DFT results

Crystal; Symmetry; Theory; Conventional cell volume [Å³]; Number of formula units Z
CN4Si2; Aea2; GFN1-xTB (tight binding); 400.9; 4